r²SCAN with HSE06 band edges predicts that Si vacancy in BaSiO3 in P212121 (in the growth that favours it most) has an energy of formation for net charge +2 with the electron chemical potential at the VBM of 1.84 eV, an energy of formation for net charge +1 with the electron chemical potential at the VBM of 2.81 eV, an energy of formation for net charge 0 with the electron chemical potential at the VBM of 4.55 eV, an energy of formation for net charge -1 with the electron chemical potential at the VBM of 6.86 eV, an energy of formation for net charge -2 with the electron chemical potential at the VBM of 10.16 eV and an energy of formation for net charge -3 with the electron chemical potential at the VBM of 14.51 eV.
DFT-r2SCAN predicts that KHoBeF6 in P21/m has a mean atomic volume of 12.9 Å³/atom.
DFT-r2SCAN predicts that IrIn2 in No. 70 has a formation enthalpy of -0.25 eV/atom.
r²SCAN+U+rVV10 gives MgCr(CO3)2 in C2 a magnetization M of 0.00 μB/atom.
r²SCAN+rVV10 shifted to the HSE06 gap gives NaTbSe2 in No. 166 (remark: 4f levels left out) a direct optical absorption onset E_onset at 1 μm⁻¹ of 3.60 eV, a calculated absorption edge offset above Eg of 1.01 eV, a direct optical absorption onset E_onset at 10 μm⁻¹ of 3.66 eV, a direct-transition absorption coefficient α(589 nm) of 0.00 per μm and an ideal solar cell efficiency for a 0.5 μm thick absorber with direct absorption only of 0.6 %.
r²SCAN+rVV10 predicts that recoil-free γ-ray resonance absorption by antimony-121 in ordered YSb0.8P0.2 in No. 139 has a mean IS (vs. InSb) of 1.43 mm/s.
SevenNet-0 (machine-learned potential) gives La2PbZrO6 in No. 146 a lowest optical phonon frequency at Γ (imaginary shown as negative) of 70.38 cm^-1.
r²SCAN+D3(BJ) predicts that Be3ZnAt8 in No. 5 has a mean atomic volume of 38.4 Å³/atom.
DFT-r2SCAN predicts that WFe3Pd12 in No. 123 has a density of states at the Fermi energy of 0.38 per eV per atom.
HSE06 + spin-orbit coupling predicts that electrons in CdSO4 in Cmcm has an absolute Seebeck coefficient S(T = 600 K) at doping level N = 1e+18 cm⁻³ of -479 μV/K, an absolute Seebeck coefficient S(T = 600 K) at doping level N = 1e+19 cm⁻³ of -284 μV/K and an absolute Seebeck coefficient S(T = 600 K) at doping level N = 1e+20 cm⁻³ of -113 μV/K.
DFT-PBEsol predicts that LiLuTe2 in No. 156 has a lowest optical phonon frequency at Γ (imaginary shown as negative) of 78.66 cm^-1, an ε∞ (isotropic average) of 7.666, an isotropic average of the lattice thermal conductivity tensor at 300 K of 3.415 W/mK, a κL (⊥ c, 300 K) of 4.365 W/mK, a c-axis component of the lattice thermal conductivity tensor at 300 K of 1.514 W/mK and an orientation-averaged phonon thermal conductivity at 300 K for isotopically pure material of 3.444 W/mK.
DFT-r2SCAN predicts that BeSiP2 in No. 21 (temperature: 300) has a max. principal κL (300 K, BTE, r2SCAN) of 119.28 W/mK, an isotopically pure average lattice thermal conductivity at 300 K (r2SCAN, BTE) of 115.56 W/mK, a four-phonon scattering fraction for heat-carrying modes at 300 K from the Boltzmann transport equation with r2SCAN of 5.4 %, a MFP below which phonons contribute 50% of κ_lat at 300 K (r²SCAN, BTE) of 641.3 nm, a κL along a at 300 K (BTE, r2SCAN) of 112.06 W/mK and a phonon thermal conductivity along b at 300 K from r²SCAN Boltzmann transport calculations of 109.07 W/mK.
r²SCAN+rVV10 with HSE06 band edges predicts that interstitial Te (Te_i) in HgCd2Te3 in No. 36 (growth conditions most conducive to defect formation) has an energy of formation for net charge +2 with the electron chemical potential at the VBM of 1.00 eV, an energy of formation for net charge +1 with the electron chemical potential at the VBM of 1.19 eV, an energy of formation for net charge 0 with the electron chemical potential at the VBM of 1.46 eV and an energy of formation for net charge -1 with the electron chemical potential at the VBM of 3.47 eV.
DFT-HSE06 gives SrIn4AgPd2 in Immm a mean atomic volume of 22.5 Å³/atom.
DFT-PBEsol predicts that AuAgS4 in No. 13 (remark: doubtful: it relaxed to a cell whose proportions differ from the given one's by over 8%) has a mean atomic volume of 19.7 Å³/atom.
DFT-r2SCAN predicts that CaScGe in No. 139 has a formation enthalpy of -0.73 eV/atom.
DFT-r2SCAN predicts that Y2Pt8Sb in Amm2 has a C_abs/V of a small sphere in water (400–700 nm) of 17 μm²/μm³ and a C_abs/V of a small sphere in water (700–1350 nm) of 4.0 μm²/μm³.
DFT-HSE06 predicts that SrAl2O(BO3)2 in P312 has a calculated min. direct gap of 6.51 eV.
DFT-r2SCAN predicts that Zr3Rh2AuAl3 in P-62m has a wavelength of the reflectance dip of 600 nm and a reflectance at the dip of 54 %.
DFT-HSE06 gives Fr2SrTa2O7 in No. 139 a calculated band-gap energy of 3.56 eV.
PET-OMat-S (machine-learned potential) predicts that Ni6AlTe2 in No. 107 (uniaxially strained by +3% along [001]) has a mean atomic volume of 14.7 Å³/atom.
r²SCAN + spin-orbit coupling gives holes in TlAs2O6 in P-31m an absolute Seebeck coefficient S(T = 900 K) at doping level N = 1e+18 cm⁻³ of 784 μV/K, an absolute Seebeck coefficient S(T = 900 K) at doping level N = 1e+19 cm⁻³ of 587 μV/K, an absolute Seebeck coefficient S(T = 900 K) at doping level N = 1e+20 cm⁻³ of 388 μV/K and an absolute Seebeck coefficient S(T = 900 K) at doping level N = 1e+21 cm⁻³ of 188 μV/K.
DFT-r2SCAN predicts that CoRh2Ir in No. 47 has a formation enthalpy of 0.03 eV/atom.
r²SCAN+rVV10 with HSE06 band edges gives an As vacancy (V_As) in BaAs2 in No. 7 (2a site (0.11, 0.49, 0.24), most favorable growth conditions for the defect) an energy of formation for net charge +1 with the electron chemical potential at the VBM of 0.08 eV, an energy of formation for net charge 0 with the electron chemical potential at the VBM of 0.73 eV and an energy of formation for net charge -1 with the electron chemical potential at the VBM of 1.10 eV.